Simulation summary

At the DFT-r2SCAN level, Zn3CrN4 (space group Pmn2_1) (at a temperature of 300 K) shows an upper cut-off frequency enclosing 50% of the integrated spectral thermal conductivity κ(ω) for 100 nm grains of 85 cm⁻¹ and an upper cut-off frequency enclosing 90% of the integrated spectral thermal conductivity κ(ω) for 100 nm grains of 180 cm⁻¹. According to DFT-r2SCAN, RbLu(SO4)2 (space group P2/c) (at a temperature of 600 K) has an upper cut-off frequency enclosing 50% of the integrated spectral thermal conductivity κ(ω) for 100 nm grains of 49 cm⁻¹. According to r2SCAN+U, ErFeO3 orthoferrite (at a temperature of 300 K) has an upper cut-off frequency enclosing 50% of the integrated spectral thermal conductivity κ(ω) for 100 nm grains of 76 cm⁻¹ and an upper cut-off frequency enclosing 90% of the integrated spectral thermal conductivity κ(ω) for 100 nm grains of 302 cm⁻¹. At the DFT-r2SCAN level, Mg2RuH4 (space group Cmcm) (at a temperature of 300 K) shows an upper cut-off frequency enclosing 50% of the integrated spectral thermal conductivity κ(ω) for 100 nm grains of 95 cm⁻¹ and an upper cut-off frequency enclosing 90% of the integrated spectral thermal conductivity κ(ω) for 100 nm grains of 230 cm⁻¹. According to r2SCAN+rVV10, GeS (space group P21/m) (at 600 K) has an upper cut-off frequency enclosing 50% of the integrated spectral thermal conductivity κ(ω) for 100 nm grains of 59 cm⁻¹ and an upper cut-off frequency enclosing 90% of the integrated spectral thermal conductivity κ(ω) for 100 nm grains of 163 cm⁻¹. According to r2SCAN+rVV10, Sn5Se7 (space group C2/m) (at 300 K) has an upper cut-off frequency enclosing 50% of the integrated spectral thermal conductivity κ(ω) for 100 nm grains of 43 cm⁻¹ and an upper cut-off frequency enclosing 90% of the integrated spectral thermal conductivity κ(ω) for 100 nm grains of 103 cm⁻¹. According to DFT-r2SCAN, PdInF6 (space group P-1) (at 300 K) has an upper cut-off frequency enclosing 50% of the integrated spectral thermal conductivity κ(ω) for 100 nm grains of 62 cm⁻¹ and an upper cut-off frequency enclosing 90% of the integrated spectral thermal conductivity κ(ω) for 100 nm grains of 143 cm⁻¹. At the DFT-r2SCAN level, SrCuP2O7 (space group P2_1/c) (at a temperature of 600 K) shows an upper cut-off frequency enclosing 50% of the integrated spectral thermal conductivity κ(ω) for 100 nm grains of 59 cm⁻¹ and an upper cut-off frequency enclosing 90% of the integrated spectral thermal conductivity κ(ω) for 100 nm grains of 219 cm⁻¹. According to DFT-r2SCAN, BiMg2ScO6 (space group R3) (at a temperature of 600 K) has an upper cut-off frequency enclosing 50% of the integrated spectral thermal conductivity κ(ω) for 100 nm grains of 76 cm⁻¹ and an upper cut-off frequency enclosing 90% of the integrated spectral thermal conductivity κ(ω) for 100 nm grains of 222 cm⁻¹. According to DFT-r2SCAN, BiGeF7 (space group P2_1) (at a temperature of 300 K) has an upper cut-off frequency enclosing 50% of the integrated spectral thermal conductivity κ(ω) for 100 nm grains of 44 cm⁻¹ and an upper cut-off frequency enclosing 90% of the integrated spectral thermal conductivity κ(ω) for 100 nm grains of 467 cm⁻¹. According to DFT-r2SCAN, BiCu3S4 (space group Pmn2_1) (at a temperature of 300 K) has an upper cut-off frequency enclosing 50% of the integrated spectral thermal conductivity κ(ω) for 100 nm grains of 44 cm⁻¹ and an upper cut-off frequency enclosing 90% of the integrated spectral thermal conductivity κ(ω) for 100 nm grains of 125 cm⁻¹. At the DFT-r2SCAN level, BiInTeO6 (space group P-31c) (at 300 K) shows an upper cut-off frequency enclosing 50% of the integrated spectral thermal conductivity κ(ω) for 100 nm grains of 66 cm⁻¹ and an upper cut-off frequency enclosing 90% of the integrated spectral thermal conductivity κ(ω) for 100 nm grains of 332 cm⁻¹.